Formula; Symmetry; Method; Cell volume V (12 atoms) [Å³]
PbZn5Te6; P3m1, No. 156; SevenNet-l3i5 (machine-learned potential); 382.8